CdVO$_3$ (I4/mcm) by r²SCAN → cell volume 213.0 Å³, number of atoms in the cell 20
indium vanadate-V by r²SCAN → cell volume (Z = 2) 131.6 Å³
SrCaMo$_2$O$_8$ (I$\bar{4}$) by r²SCAN → cell volume 332.3 Å³, number of formula units Z 2, volume per atom 13.85 Å³
Ti$_6$Nb$_3$FeRu$_2$ (Cmmm) by r²SCAN → cell volume (Z = 2) 376.9 Å³, volume per atom 15.70 Å³
hexagonal sodium antimonide by PET-OMAD-S (machine-learned potential) → cell volume 231.2 Å³, number of atoms in the cell 8, volume per atom 28.91 Å³
zinc-blende gallium antimonide by r²SCAN → cell volume (Z = 4) 230.8 Å³, volume per atom 28.85 Å³
Ta$_3$Ga$_4$ (Immm) by GAM → cell volume (14 atoms) 227.7 Å³
Cu$_6$TiSi$_2$S$_9$ (Imm2) by r²SCAN → cell volume 639.0 Å³, number of atoms in the cell 36